crystal & symmetry & functional & formation energy [eV per atom] \\
\hline
barium cadmium gold germanide Ba$_{2}$Cd$_{3}$AuGe$_{4}$ & C222 & GGA-PBEsol & -0.4 \\
titanium niobium nickel phosphide Ti$_{4}$NbNi$_{4}$P$_{4}$ & I4/m & r²SCAN & -1.1 \\